[r²SCAN] La2ZnTiO6 (P21/c): formation energy per atom = -3.27 eV per atom
[r²SCAN] Mo2Rh3Pt3 (No. 187): DOS at the Fermi level = 1.16 per eV per atom
[r²SCAN] Zr4PtCu (No. 97): elastic constant C11 = 178 GPa, elastic constant C12 = 127 GPa, elastic constant C13 = 100 GPa, elastic constant C33 = 173 GPa, elastic constant C44 = 32.8 GPa, elastic constant C66 = 10.5 GPa
[r²SCAN] Na5BiO5 (No. 12): energy above the convex hull = 0.0 meV per atom, cohesive energy (E_coh) = 3.50 eV per atom, D_calc = 4.44 g/cm^3, formation energy E_f calculated with spin–orbit coupling (SOC) = -1.467 eV per atom